r²SCAN+D3(BJ)-ATM gives Pt5PdCu6 (space group P2/m) a unit cell volume of 160.2 Å³, a number of formula units Z of 1 and a volume per atom of 13.35 Å³.

PET-OMAD-S (machine-learned potential) predicts that wurtzite AlSb has a unit-cell volume (Z = 2) of 116.5 Å³.

PET-MAD-S 1.6 (machine-learned potential) predicts that Ga$_{2}$AlCu$_{3}$Te$_{6}$ (space group P31m, No. 157) has a volume of the unit cell (12 atoms) of 331.8 Å³ and a volume per atom of 27.65 Å³.

DFT-r2SCAN gives Tl$_{3}$Na$_{2}$RbI$_{6}$ (space group C2/m, No. 12) a unit-cell volume (Z = 2) of 995.9 Å³ and a volume per atom of 41.49 Å³.

LAK predicts that Ni$_{2}$RuW (space group P4/mmm, No. 123) has a unit cell volume of 52.19 Å³, a number of atoms in the cell of 4 and a volume per atom of 13.05 Å³.

PET-MAD-S 1.6+D3(BJ) (machine-learned potential) predicts that Cd$_{3}$Br$_{2}$Cl$_{4}$ (space group P$\bar{1}$, No. 2) has a unit cell volume (Z = 1) of 236.0 Å³.

r²SCAN+D3(BJ)-ATM predicts that ordered Hf$_{0.5}$Ti$_{0.5}$MoN (space group Imma, No. 74) has a unit cell volume (24 atoms) of 298.5 Å³.

DFT-r2SCAN gives Ni$_{2}$Ta (space group Fd$\bar{3}$m, No. 227) a volume of the unit cell of 302.6 Å³, a number of atoms in the cell of 24 and a volume per atom of 12.61 Å³.